DFT results

r2SCAN+D3(BJ) predicts that WSeTe in P6̄m2 has an energy relative to the C2/m ordering with 65% unlike pairs of 16.99 meV per atom. DFT-r2SCAN predicts that vacancy-mediated Ge diffusion on the Ni sublattice in NiSi (nickel monosilicide) in Pnma (orthorhombic) has a migration energy along [0 1 0] of 2.33 eV, a highest saddle-point energy for solute jumps of 1.48 eV, an upper bound on the migration barrier in the (0 0 1) plane of 2.51 eV and an upper limit of the migration energy for three-dimensional diffusion of 2.59 eV. DFT-r2SCAN gives ScMgPtGa in F4̄3m a minimum Mg–Pt interatomic distance of 2.82 angstrom, a minimum Sc–Ga interatomic distance of 2.82 angstrom and a minimum Sc–Pt interatomic distance of 2.82 angstrom. DFT-r2SCAN gives Zr3NiAl2C in Fd-3m a bulk elastic modulus of 155 GPa. DFT-r2SCAN predicts that an excess electron self-trapped as a small polaron in Ti₂SnO₆ in P3̄1m (remark: no self-trapped carrier was found) has a polaron self-trapping energy of 0.00 eV. r2SCAN with HSE06 band edges predicts that a P dopant on a S site (P(S)) in YCuS₂ in Pnma (4c site (0.46, 0.25, 0.75), most favorable growth conditions for this defect) has a defect formation energy ΔHD,q (q = -1, EF = EV) of 2.38 eV. r2SCAN+rVV10 predicts that Pmn21 WTe2(001) on R-3 CaSnO3(01-12) (remark: this method failed a lab check: work of separation) has a work of separation W_sep of 0.410 J/m². DFT-r2SCAN predicts that TaNbCAs in P-3m1 has a computed Eg^SOC of 0.00 eV.